| Formula | Symmetry | Functional | Result |
|---|---|---|---|
| yttrium gallium aluminum nitride (Y₄GaAlN₆) | C2/m | PBEsol | volume of the unit cell 304.8 Å³; number of atoms in the cell 24; volume per atom 12.70 Å³ |
| Ca₂FO₃Sc | P4/nmm | MS-PBEl | volume of the unit cell (14 atoms) 201.3 Å³ |